Simulation summary

| Formula | Symmetry | Case | Theory | Result |
|---|---|---|---|---|
| TlNdS2 | R-3m | at 300 K | r2SCAN+rVV10 | 100 × F_cubic/F_harmonic at classical thermal displacements 21; % of heat-carrying phonon scattering from 4ph processes 19; percentage contribution of tunneling to thermal conductivity 4 |
| WNi2Rh | I-4m2 | - | r2SCAN | average Bader volume per W atom 13.4 Å³; average Bader volume per Ni atom 10.9 Å³; average Bader volume per Rh atom 14.8 Å³ |